First-principles data

Formula, Space group, Method, Unit-cell volume (24 atoms) [Å³], Volume per atom [Å³]
AgZn2, Fd-3m, r2SCAN meta-GGA, 359.5, 14.98